With MACE-MPA-0+D3(BJ) (machine-learned potential), we obtain for magnesium thioaluminate (R3̄m) a cell volume (hexagonal axes) of 427.1 Å³ and a number of formula units Z of 3. Calculations on ordered CdS₀.₂Se₀.₄Te₀.₄ (I4mm) with DFT-PBEsol yield a cell volume of 479.6 Å³ and a number of atoms in the cell of 20. With DFT (r2SCAN), we obtain for Ta4CoSi (P4/mcc) a cell volume (Z = 2) of 189.4 Å³. With MACE-MPA-0 (machine-learned potential), we obtain for the scandium aluminum nitride Sc₂AlN₃ (P3m1) a cell volume (6 atoms) of 79.62 Å³. Calculations on YOF (Pnma) with PBE0 yield a cell volume (12 atoms) of 148.0 Å³ and a volume per atom of 12.33 Å³. Calculations on the Nb-Ta-V compound NbTaV (Imma) with HISS yield a cell volume (12 atoms) of 201.0 Å³. With rev-vdW-DF2, we obtain for ScGe2SbSe5 (P3m1) a cell volume of 217.1 Å³ and a number of atoms in the cell of 9. With rev-vdW-DF2, we obtain for rhombohedral boron nitride a cell volume (hexagonal axes, Z = 3) of 53.02 Å³. Calculations on Zr₂HfCN₂ (I4mm) with DFT-PBE yield a cell volume (12 atoms) of 147.7 Å³. With PET-OMAD-S (machine-learned potential), we obtain for CuZn2Al (Pmmn) (remark: doubtful: it relaxed to a cell whose proportions differ from the given one's by over 8%) a cell volume (8 atoms) of 107.7 Å³. With rev-vdW-DF2, we obtain for GeBi₂SeTe₃ (R3m) a cell volume (hexagonal axes, 21 atoms) of 654.8 Å³. Calculations on CuGeSiP₃ (Cm) with DFT-PBEsol yield a cell volume of 219.7 Å³ and a number of formula units Z of 2. Calculations on WC-type molybdenum mononitride with DFT (LDA) yield a cell volume (2 atoms) of 19.65 Å³. Calculations on ordered CsGa₀.₅In₀.₅I₃ (P4/mmm) with DFT (r2SCAN) yield a cell volume (10 atoms) of 431.1 Å³ and a volume per atom of 43.11 Å³. With revPBE, we obtain for hexagonal Laves phase Os₂Y a cell volume of 219.6 Å³ and a number of formula units Z of 4. Calculations on KCu3S3 (P-6m2) with DFT (r2SCAN) yield a cell volume (Z = 1) of 133.1 Å³ and a volume per atom of 19.01 Å³.